Crystal & Space group & Functional & Result \\
\hline
tantalum mononitride (TaN) & P6$_3$/mmc, No. 194 & AM05 & cell volume V 41.89 Å³; number of formula units Z 2 \\
Hf3Zr2CrN6 & P2/m & PBEsol & cell volume V (Z = 1) 132.5 Å³; volume per atom 11.04 Å³ \\
InCaSrN & Cmcm, No. 63 & r2SCAN+rVV10 & cell volume V (Z = 4) 383.8 Å³; volume per atom 23.99 Å³ \\
hexagonal lanthana & - & RPBE & cell volume V (Z = 1) 85.58 Å³ \\
Ga$_5$P$_2$AsSb$_2$ & R3m, No. 160 & r2SCAN & cell volume V (hexagonal axes) 722.0 Å³; number of formula units Z 3 \\
CdDyCsSe$_3$ & Cmcm, No. 63 & HSE06 & cell volume V 775.2 Å³; number of atoms in the cell 24; volume per atom 32.30 Å³ \\
Zr$_2$HfCN$_2$ & Imm2, No. 44 & HSE06 & cell volume V (12 atoms) 145.2 Å³ \\
Ga$_2$InAlAs$_3$Sb & Amm2, No. 38 & PET-OMat-S+D3(BJ) (machine-learned potential) & cell volume V 411.9 Å³; number of formula units Z 2 \\